Computed values

[DFT (r2SCAN)] Pt₅Rh₄Ru in P4/mmm, no. 123: 4d-projected local density of states at the Fermi level per eV per ruthenium atom = 1.52, 4d-projected local density of states at the Fermi level per eV per rhodium atom = 1.76, 5d-projected local density of states at the Fermi level per eV per platinum atom = 1.18
[MACE-MPA-0 (machine-learned potential)] La₃Lu₂O₉Y in P3m1, no. 156, +1.5% uniaxial strain along [0001]: total energy per atom referenced to zero strain = 1.144 meV/atom, uniaxial stress (tension positive) = 1.669 GPa
[DFT (r2SCAN)] HfMg₄Pt₅ in P4/mmm, no. 123: absorption cross section per unit volume of a small sphere in water from 400 to 700 nm = 25 μm²/μm³, absorption cross section per unit volume of a small sphere in water from 700 to 1350 nm = 3.3 μm²/μm³
[HSE06 + spin-orbit coupling] Ag₂HgS₂Se₂Sn in Fmm2, no. 42, conduction electrons: Seebeck coefficient at room temperature and a carrier concentration of 1e+18 cm⁻³ = -201 μV K⁻¹, Seebeck coefficient at room temperature and a carrier concentration of 1e+19 cm⁻³ = -68 μV K⁻¹
[HSE06 + spin-orbit coupling] CuGa2AsTe2 in I-4m2: Seebeck coefficient along a at zero doping and T = 600 K = -415 μV K⁻¹, Seebeck coefficient along a at zero doping and T = 900 K = -300 μV K⁻¹, intrinsic Seebeck coefficient along the c axis at 600 K = -427 μV K⁻¹, intrinsic Seebeck coefficient along the c axis at 900 K = -272 μV K⁻¹
[r²SCAN+rVV10] BrClTl₂ in Fm3̄m, no. 225: mean Bader atomic volume of thallium = 28.1 Å^3, mean Bader atomic volume of bromine = 31.5 Å^3, mean Bader atomic volume of chlorine = 28.5 Å^3
[DFT (r2SCAN)] NbSbV₂ in Ama2, no. 40: maximum spin moment within an atomic sphere = 0.53 Bohr magnetons, average spin splitting in the highest 1 eV of occupied states = 0.020 eV, mean spin-splitting energy over the first 1 eV of the unoccupied bands = 0.019 eV, energy difference E_non-AM − EAM between the most stable non-altermagnetic and altermagnetic orders = -0.1 meV per magnetic atom
[DFT (r2SCAN)] Fe₆InLa₁₂ in Im3̄, no. 204: per-atom electron population of the occupied La(5d) states = 2.3, barycentre of the filled part of the La 5d band referenced to the Fermi energy = -1.39 eV, per-atom electron population of the occupied La(4f) states = 0.1, barycentre of the filled part of the La 4f band referenced to the Fermi energy = -1.07 eV, per-atom electron population of the occupied Fe(3d) states = 6.8, barycentre of the filled part of the Fe 3d band referenced to the Fermi energy = -2.23 eV
[r²SCAN+rVV10] C₉H₁₈AgClN₆S₃ in R3c, no. 161: silver electric field gradient (Vzz) = 8.06 ×10²¹ V/m², quadrupole asymmetry parameter for silver = 0.00, sulfur electric field gradient (Vzz) = 20.9 ×10²¹ V/m², quadrupole asymmetry parameter for sulfur = 0.35, absolute value of eQV_zz/h at the sulfur nucleus = 35.1 MHz, highest ν_NQR(S) = 17.9 MHz
[r²SCAN+rVV10] Ag₂CeS₄Tl₂ in C2/m, no. 12: G-modulus = 18.4 GPa, Young modulus = 48.8 GPa, Poisson ratio (ν) = 0.32, D_calc = 6.85 g cm⁻³, B = 45.5 GPa, universal anisotropy factor AU = 0.37
[r²SCAN+U] F₄InV (111) in C2/c, no. 15, terminated by F over F, F, F and In₂V₂, from the bulk band edges: VBM depth below vacuum = 5.56 eV
[DFT (PBEsol)] Ge₅Se₅SnTe in P3m1, no. 156, at 0.5 GPa: cell volume per atom = 23.1 Å3/atom
[r²SCAN+rVV10] AsGa₄Sb₃ (210) in P4̄3m, no. 215, terminated by half a layer of SbAs over Ga: outward shift δz of outer Sb atoms with respect to mid-slab = -0.03 Å, outward shift δz of outer As atoms with respect to mid-slab = -0.24 Å
[DFT (r2SCAN)] Cs₃HO₄Se in P4̄3m, no. 215 (remark: without LO-TO splitting): highest optical phonon frequency at Γ = 842 cm⁻¹
[r²SCAN+rVV10] BaPtSb in P-6m2, (10-10) surface, ending in half a plane of Ba over Pt: work function = 2.27 eV
[DFT (r2SCAN)] CaCoLa₂Sr in P4/mmm, no. 123: cobalt electric field gradient (Vzz) = -8.65 ×10²¹ V/m², quadrupole asymmetry parameter for cobalt = 0.00, absolute value of eQV_zz/h at the cobalt nucleus = 87.9 MHz, highest ν_NQR(Co) = 18.8 MHz
[DFT (r2SCAN)] Ca₃Ge₄Pt₄ in Immm, no. 71: DOS(EF) = 0.42 per eV per atom
[r²SCAN + spin-orbit coupling] FeTeTi in F4̄3m, no. 216, hole transport (remark: The undoped crystal's own electrons and holes change the coefficient by 10 μV/K or more up to 10¹⁸ per cm³ at 900 K, and the second set's often at heavier doping and lower temperature too. Those values hang on the gap, and on giving electrons and holes the same relaxation time. r2SCAN usually makes a gap too narrow): maximum power factor per unit relaxation time (PF/τ) at room temperature = 35 ×10¹⁰ W/(m K² s), maximum power factor per unit relaxation time (PF/τ) at 600 K = 81 ×10¹⁰ W/(m K² s), maximum power factor per unit relaxation time (PF/τ) at 900 K = 110 ×10¹⁰ W/(m K² s)
[DFT (r2SCAN)] ZnZrO₃ (zinc zirconate) in R3̄c, no. 167 (remark: has imaginary modes): optical permittivity ε_opt = 4.57, optical index n = 2.14, n_max − n_min = 0.045, normal-incidence reflectance below the band gap = 0.132, electronic contribution to the polarizability = 7.80 Å³ per formula unit, max. polar LO freq. = 703 cm⁻¹
[DFT (PBEsol)] ScSnZn in Cmcm, no. 63: lattice parameter a = 4.549 Å, unit cell dimension b = 7.875 Å, c-axis lattice parameter = 6.456 Å, D_calc = 6.579 g cm⁻³, ⟨dNN⟩ = 2.777 Å, average bond length from Zn to its 3 closest atoms = 2.626 Å
[r²SCAN+rVV10] Hg₃Mo₈Se₁₆ in P3̄m1, no. 164, neutral Se vacancy defect (Vac_Se): ΔM_tot per vacancy = 0.00 Bohr magnetons
[DFT (r2SCAN)] C₄FeY₂ in Ibam, no. 72: bulk modulus = 150 GPa
[DFT (PBEsol)] Al₃CuGaInO₈ in R3m, no. 160, -0.5% biaxial strain in the (0001) plane (remark: without LO-TO splitting): highest optical phonon frequency at Γ = 757 cm⁻¹
[SevenNet-0+D3(BJ) (machine-learned potential)] CsLuS₂ in R3̄m, no. 166 (remark: without LO-TO splitting): highest optical phonon frequency at Γ = 270 cm⁻¹
[DFT (r2SCAN)] Al₂Cu₂S₃Se (111̄) in C2, no. 5: surface energy = 0.58 J/m2
[r²SCAN+D3(BJ)] CsInO₄RbY in P2/m, no. 10: lowest Γ-point phonon frequency excluding acoustic modes (imaginary reported as negative) = 60.84 cm⁻¹, mean clamped-ion dielectric constant = 3.817, long-wavelength index of refraction (isotropic average) = 1.954
[DFT (r2SCAN)] LaSnTl₂ in P4/mmm, no. 123: per-atom electron population of the occupied Tl(6p) states = 1.7, barycentre of the filled part of the Tl 6p band referenced to the Fermi energy = -2.74 eV, per-atom electron population of the occupied Sn(5s) states = 1.4, barycentre of the filled part of the Sn 5s band referenced to the Fermi energy = -6.83 eV, per-atom electron population of the occupied Sn(5p) states = 2.4, barycentre of the filled part of the Sn 5p band referenced to the Fermi energy = -2.05 eV
[DFT (PBEsol)] EuLaPo₂ in P4/mmm, no. 123, +0.75% shear strain between [001] and [100]: DOS near EF (about ±0.2 eV) = 0.507 states/eV per atom, mean Fermi speed = 5.369 10⁵ m/s, spin polarisation near the Fermi level = 15.60 %, maximum local spin moment = 6.885 Bohr magnetons, total energy per atom referenced to zero strain = 0.072 meV/atom, shearing stress (τ) = 0.086 GPa
[DFT (r2SCAN)] CHf₃N₂ in P3̄m1, no. 164: average QTAIM charge of Hf = 2.06 e, average QTAIM charge of C = -2.23 e, average QTAIM charge of N = -1.98 e
[r²SCAN+rVV10 with HSE06 band edges] CaO₂H₂(0001) [P3̄m1] on a BaNiF₆(112̄0) [R3̄m] substrate: valence band offset Ev(CaO₂H₂) − Ev(BaNiF₆) = 2.65 eV, conduction band offset Ec(CaO₂H₂) − Ec(BaNiF₆) = 4.81 eV
[r²SCAN+U] Ag₂F₆Fe in C2/m, no. 12 (remark: elastically unstable): D_calc = 5.22 g cm⁻³
[hybrid DFT (HSE06)] MoS₈W₃ in P6̄m2, no. 187, S vacancy defect (Vac_S), site 2h at 1/3 2/3 0.44: transition level ε(0/-1) measured from the VBM = 0.86 eV, transition level ε(0/-1) measured down from the CBM = 0.45 eV